Simulation summary

When orthorhombic Fe2O3 (#44) is calculated with r2SCAN+U, the magnetic moment is 0.00 μB/formula unit.
When rhombohedral ZrTiC2 (#166) is calculated with PBEsol, the magnetic moment is 0.00 μB/formula unit.